DFT (r2SCAN) run on YMg2Pt (Cmcm) finished: B_0 = 73 GPa
MS2 run on RbLi2VO4 (No. 121) finished: hole effective mass (harmonic mean over directions) = 2.075 m_e
DFT (r2SCAN) run on Pb2Sn2SeS3 (No. 65), ε_[001] = +0.5%, uniaxial finished: mean atomic volume = 26 Å³/atom
r2SCAN+rVV10 with HSE06 band edges run on ZnFe2O4(111) contacted by In(101) (remark: this method failed a lab check: a barrier's change between two metals on one substrate) finished: electron barrier height = 0.87 eV, hole barrier height = 2.02 eV
DFT (r2SCAN) run on LaCu2Ag (No. 166) finished: real part of the relative permittivity at 633 nm = -4.9, imaginary part of the relative permittivity at 633 nm = 11
DFT (r2SCAN) run on SrPtIrO6 (No. 149) (remark: without LO-TO splitting) finished: highest-frequency Γ mode without LO–TO splitting = 687 cm^-1
DFT (r2SCAN) run on ThBi (No. 221), (221) facet finished: work function Φ = 3.5 eV
r2SCAN+rVV10 run on AgSn2SbSe4 (No. 10), antimony-121 Mössbauer spectra finished: chemical isomer shift of antimony with respect to InSb = -6.64 mm/s, Mössbauer quadrupole coupling of antimony = 1.24 mm/s, main component V_zz of the EFG tensor at Sb = -2.84 ×10²¹ V/m², EFG asymmetry (Sb) = 0.67
r2SCAN+rVV10 run on Ag6CdTe4 (I-42m) finished: interband contribution to ε_2 at 3 eV = 17, interband contribution to ε_2 at 5 eV = 8.5
MACE-MPA-0 (machine-learned potential) run on Cu4PtNi (No. 6) (remark: without LO-TO splitting) finished: highest-frequency Γ mode without LO–TO splitting = 231 cm^-1
DFT (PBEsol) run on In4GaAs5 (No. 119), (100) facet, 4.2-Å-thick slab finished: surface ionization potential = 5.1 eV
DFT (r2SCAN) run on MnGeOS (No. 61) finished: absolute value of the nuclear quadrupole coupling constant of germanium = 65.5 MHz, frequency of the uppermost Ge NQR line = 10.8 MHz, main component V_zz of the EFG tensor at O = -8.74 ×10²¹ V/m², EFG asymmetry (O) = 0.79, absolute value of the nuclear quadrupole coupling constant of oxygen = 5.41 MHz, frequency of the uppermost O NQR line = 1.48 MHz
DFT (r2SCAN) run on wurtzite BeS finished: r2SCAN high-frequency relative permittivity = 4.94
optB88-vdW run on Sc2Rh5AlB2 (No. 127), neutral Rh vacancy defect (4-fold site), 40-atom cell, μ_i = μ_i(pure element) (remark: doubtful: it includes the strain energy of another functional's geometry) finished: defect formation energy = 2.3 eV
r2SCAN+rVV10 run on LaYbSe3 (No. 63) finished: d ln M/d ln V = -0.45, bulk modulus = 62.7 GPa
DFT (r2SCAN) run on Nb4CuSi (No. 124) finished: mean atomic volume = 16 Å³/atom